DFT results

r²SCAN+U run on CoIrO₃ (P6₃/mmc) (remark: the magnetic order is undecided) finished: highest magnetic moment on any atom = 2.54 μB, magnetisation μ_0M = 0.00 T, spin polarization ratio at the Fermi energy (absolute value) = 0.00 %
HSE06 run on amorphous Ta2O5, S on O's site (remark: this method failed its lab check; a learned potential made the glass) finished: σ of ε(+2/+1) − E_VBM over sites = 0.35 eV, σ of ε(+1/0) − E_VBM over sites = 0.26 eV, σ of ε(0/-1) − E_VBM over sites = 0.14 eV, σ of ε(+2/0) − E_VBM over sites = 0.26 eV